formula & space group & case & functional & remark & result & measured \\
\hline
lithium metagermanate & P2₁2₁2₁ & - & PBEsol & - & ⟨ε∞⟩ 3.041; orientationally averaged refractive index in the long-wavelength limit 1.744 & Li2GeO3 (orthorhombic, Cmc21): refractive index = 1.73 (at 589 nm) \\
RbCsKCu3P2 & R3m & 1 + 1 superlattice & PBEsol & - & ⟨ε∞⟩ 7.308; orientationally averaged refractive index in the long-wavelength limit 2.703 & - \\
Na₂Mg₂PAs & P4mm & - & PBEsol & doubtful & ⟨ε∞⟩ 7.574; orientationally averaged refractive index in the long-wavelength limit 2.752 & - \\
AgInTe2 & I-42m & - & r²SCAN & - & ⟨ε∞⟩ 7.684; orientationally averaged refractive index in the long-wavelength limit 2.772 & AgInTe2 (I-42d): electronic permittivity = 6.48 (300 K, E perpendicular to [111]); AgInTe2 (chalcopyrite, I-42d): refractive index = 3.4 \\
BaYAgS₂Se & Cmcm & - & PBEsol & - & ⟨ε∞⟩ 6.942; orientationally averaged refractive index in the long-wavelength limit 2.635 & - \\
BaTaNbO₆ & Cm & - & r²SCAN & - & ⟨ε∞⟩ 3.775; orientationally averaged refractive index in the long-wavelength limit 1.943 & - \\
NaLiCdTiO₄ & I-4 & -3% biaxial strain in the (001) plane & r²SCAN+D3(BJ) & - & ⟨ε∞⟩ 3.377; orientationally averaged refractive index in the long-wavelength limit 1.838; refractive index difference ne − no 0.088 & - \\
cubic spinel cadmium indate & - & +1% biaxial strain in the (110) plane & r²SCAN+D3(BJ)-ATM & - & ⟨ε∞⟩ 4.411; orientationally averaged refractive index in the long-wavelength limit 2.100 & - \\
RbCdSbCl6 & P312 & - & PBEsol & - & ⟨ε∞⟩ 3.170; orientationally averaged refractive index in the long-wavelength limit 1.781; refractive index difference ne − no -0.188 & - \\
LuYTl₂Te₃S & Pm & - & PBEsol & doubtful & ⟨ε∞⟩ 10.23; orientationally averaged refractive index in the long-wavelength limit 3.199 & - \\
indium oxide & C2/m & - & r²SCAN+D3(BJ) & - & ⟨ε∞⟩ 4.853; orientationally averaged refractive index in the long-wavelength limit 2.203 & In2O3 (Ia-3): electronic permittivity = 3.95, refractive index = 1.95 (at 1250 nm) \\
CdB₂PbO₆ & R-3 & +2.4% biaxial strain in the (10-10) plane & GAM & - & ⟨ε∞⟩ 4.322; orientationally averaged refractive index in the long-wavelength limit 2.079 & - \\
SbAs₃N₄O₄ & P1 & - & PBEsol & - & ⟨ε∞⟩ 4.187; orientationally averaged refractive index in the long-wavelength limit 2.046 & - \\
Rb₂Mg₂SbBi & P4mm & - & PBEsol & doubtful & ⟨ε∞⟩ 8.823; lattice thermal conductivity (κxx + κyy + κzz)/3 at 300 K 2.277 W/(m·K); κL perpendicular to c at 300 K 2.984 W/(m·K); c-axis κ_lat at 300 K 0.861 W/(m·K); κl,avg (300 K, no isotope scattering) 2.338 W/(m·K); orientationally averaged refractive index in the long-wavelength limit 2.970 & - \\
La₄N₂Te₃ & C2/c & - & PBEsol & doubtful & ⟨ε∞⟩ 9.108; orientationally averaged refractive index in the long-wavelength limit 3.018 & - \\
Na₂CdSnSe₂S₂ & C2 & - & PBEsol & - & ⟨ε∞⟩ 5.096; orientationally averaged refractive index in the long-wavelength limit 2.257 & - \\